DFT results

Task: estimate the DFT (r2SCAN) result for Mg5Sb4 (space group Cmce).
Answer: states at the Fermi level 0.21 per eV per atom

Task: estimate the DFT (r2SCAN) result for Cu2As (space group P4/nmm).
Answer: states at the Fermi level 0.32 per eV per atom

Q: What does DFT (r2SCAN) give for Sc4ZrRh (space group P4/mmm)?
A: The states at the Fermi level is 0.99 per eV per atom.

Task: estimate the DFT (r2SCAN) result for LaHf2Sn (space group Cmcm).
Answer: states at the Fermi level 0.54 per eV per atom

Task: estimate the DFT (r2SCAN) result for ScCo4In (space group F-43m).
Answer: states at the Fermi level 1.07 per eV per atom

Task: estimate the DFT (r2SCAN) result for CuAg2Zn5 (space group I4/mmm).
Answer: states at the Fermi level 0.21 per eV per atom

Q: What does r2SCAN+rVV10 give for La2YP3 (space group P-3m1)?
A: The states at the Fermi level is 0.042 per eV per atom.

Q: What does DFT (r2SCAN) give for TaPt4Zn3 (space group P4/mmm)?
A: The states at the Fermi level is 0.29 per eV per atom.

Q: What does DFT (r2SCAN) give for Ba4SrPd2 (space group Ima2)?
A: The states at the Fermi level is 0.67 per eV per atom.

Q: What does DFT (r2SCAN) give for Mg6AuGa2 (space group Immm)?
A: The states at the Fermi level is 0.41 per eV per atom.

Q: What does DFT (r2SCAN) give for Sr2Pd4Ga3Si (space group P-4m2)?
A: The states at the Fermi level is 0.46 per eV per atom.

Q: What does DFT (r2SCAN) give for LaTiTaIr2 (space group I-4m2)?
A: The states at the Fermi level is 0.58 per eV per atom.

Task: estimate the DFT (r2SCAN) result for Sr2Pd8P (space group Amm2).
Answer: states at the Fermi level 0.43 per eV per atom

Task: estimate the r2SCAN+rVV10 result for La3SiN (space group P4/mbm).
Answer: states at the Fermi level 0.64 per eV per atom

Task: estimate the DFT (r2SCAN) result for La8Au2In (space group C2/m).
Answer: states at the Fermi level 1.06 per eV per atom

Q: What does DFT (r2SCAN) give for CuZrTiSe4 (space group Imma)?
A: The states at the Fermi level is 0.40 per eV per atom.

Task: estimate the DFT (r2SCAN) result for GdFe2Si2 (space group I4/mmm).
Answer: states at the Fermi level 0.27 per eV per atom

Task: estimate the DFT (r2SCAN) result for RuRh2Pt (space group P4/mmm).
Answer: states at the Fermi level 0.94 per eV per atom

Task: estimate the DFT (r2SCAN) result for Hf2N (space group I41/amd).
Answer: states at the Fermi level 0.43 per eV per atom

Q: What does DFT (r2SCAN) give for La5Ir2Ag (space group I4/mcm)?
A: The states at the Fermi level is 1.03 per eV per atom.

Task: estimate the DFT (r2SCAN) result for Mn5As4 (space group I4/m).
Answer: states at the Fermi level 0.52 per eV per atom

Q: What does DFT (r2SCAN) give for ScRhZn (space group Cmcm)?
A: The states at the Fermi level is 0.55 per eV per atom.

Q: What does DFT (r2SCAN) give for Sc2TiCo2 (space group Immm)?
A: The states at the Fermi level is 0.61 per eV per atom.

Q: What does DFT (r2SCAN) give for NbNiRhGa (space group I-4m2)?
A: The states at the Fermi level is 0.16 per eV per atom.

Task: estimate the DFT (r2SCAN) result for NiZn3 (space group I4/mmm).
Answer: states at the Fermi level 0.34 per eV per atom

Task: estimate the DFT (r2SCAN) result for Pd4AgSe (space group P21/m).
Answer: states at the Fermi level 0.72 per eV per atom

Task: estimate the DFT (r2SCAN) result for Rh2Zn2Ge (space group P4/mbm).
Answer: states at the Fermi level 0.42 per eV per atom

Q: What does DFT (r2SCAN) give for MgZrAs2 (space group R-3m)?
A: The states at the Fermi level is 0.17 per eV per atom.

Q: What does DFT (r2SCAN) give for SrPd3Te (space group I4mm)?
A: The states at the Fermi level is 0.78 per eV per atom.

Task: estimate the DFT (r2SCAN) result for Cu2Au6Al (space group Fmmm).
Answer: states at the Fermi level 0.28 per eV per atom

Q: What does DFT (r2SCAN) give for V3PdN (space group Cmcm)?
A: The states at the Fermi level is 0.65 per eV per atom.

Q: What does DFT (r2SCAN) give for HfAg4 (space group I4/m)?
A: The states at the Fermi level is 0.23 per eV per atom.